DFT results

Calculations on cubic Fr₂RbGdCl₆ (Fm3̄m) with r²SCAN+rVV10 yield a nearest neighbours (Gd–Cl) of 2.65 Å, a nearest neighbours (Rb–Cl) of 3.05 Å and a nearest neighbours (Fr–Cl) of 4.03 Å.
Calculations on orthorhombic Sn₂SiSe₆ (Ibam) with G₀W₀@r²SCAN, before the exciton yield a calculated band gap by G0W0, before the exciton of 2.28 eV.
Calculations on NiAs in contact with InAlP₂ (001) with r²SCAN with HSE06 band edges (remark: this method failed a lab check: a barrier's change between two contacts on one III–V crystal; this method failed a lab check: a barrier's change between two nitrides or other such compounds on Si or Ge) yield an electron barrier of 1.13 eV and a hole barrier of 1.11 eV.
With r2SCAN, we obtain for La5Ni2Ga3 (Cmcm) a field gradient Vzz (Ni) of 7.98 ×10²¹ V/m², a field gradient's asymmetry (Ni) of 0.07, a quadrupole coupling size (Ni) of 31.3 MHz and a highest NQR line (Ni) of 15.7 MHz.
With HSEsol, we obtain for tetragonal AuCu₂SbS₄ (I4̄2m) (uniaxial [001] strain of -2%) a volume of 20 Å³/atom.
Calculations on YIrIn4Ga (P4/mmm) with r2SCAN yield a reflectance (450 nm) of 57 %, a reflectance (550 nm) of 59 %, a reflectance (633 nm) of 59 % and a reflectance (650 nm) of 59 %.
With r2SCAN, we obtain for orthorhombic ScNi₃B₂ (Imma) a states at the Fermi level of 0.55 per eV per atom.
Calculations on monoclinic YScHf₂As₄ (P2/m) with r2SCAN yield a permittivity at 633 nm (ε1) of 6.2 and a permittivity at 633 nm (ε2) of 8.3.
Calculations on cubic Nb₁₂CrMn₃ (Fm3̄) (double counting: fixed, bands: r2scan, kelvin: 600) with r²SCAN+DMFT at 600 K with a fixed double counting yield a magnetic ions' share of the states at the poorer edge of the gap by DMFT, taken as 0 if there is no gap or a wide band sets it of 0.00 %.
With r2SCAN, we obtain for monoclinic SrAgScSe₃ (P2₁/m) a rms displacement along one axis at 298 K (Ag) of 0.139 Å, a rms displacement along one axis at 298 K (Sr) of 0.113 Å, a rms displacement along one axis at 298 K (Sc) of 0.097 Å and a rms displacement along one axis at 298 K (Se) of 0.100 Å.
Calculations on trigonal CaLaPt₂As₂ (P3̄m1) with r2SCAN yield a resistivity times mean free path along worst axis of 518 ×10⁻¹⁶ Ω m².
With r2SCAN, we obtain for orthorhombic Sr₄Ru₃O₁₂ (Pmn2₁) a density of 5.79 g/cm³.
Calculations on NiWO₄ (120) deposited on FeP₂ (010) with r²SCAN+rVV10 with HSE06 band edges yield a valence offset (film less substrate) of -1.79 eV and a conduction offset (film less substrate) of 0.486 eV.
With r²SCAN with HSE06 band edges, we obtain for a Bi-site vacancy (V_Bi) in rhombohedral BiZnO₃ (R3) (3a site at x = 0, y = 0, z = 0.28, in equilibrium with the competing phases the host would decompose into) a formation energy with Fermi level at valence band top (charge +3) of -3.52 eV.
Calculations on orthorhombic NbTaAl₂ (Cmmm) with PBEsol yield a lowest optical phonon at the zone centre (negative if imaginary) of 93.66 cm⁻¹.
Calculations on monoclinic PdSn₄As₂ (C2/m) with r²SCAN+rVV10 yield a nearest neighbours (Pd–Sn) of 2.61 Å and a nearest neighbours (Sn–As) of 2.65 Å.